With r2SCAN, we obtain for scandium dioxide [C2/m] a volume of the conventional unit cell (Z = 4) of 126.5 Å³.
Calculations on ErTiCo11 [Imm2] with PBE yield a volume of the conventional unit cell of 321.6 Å³ and a number of formula units Z of 2.
With r2SCAN, we obtain for YPd3Ga4 [P4/mmm] a volume of the conventional unit cell (Z = 1) of 145.0 Å³.
Calculations on Fe₂ZrWO₈ [Amm2] with PBE (remark: not the ground state) yield a volume of the conventional unit cell (24 atoms) of 337.3 Å³ and a volume per atom of 14.06 Å³.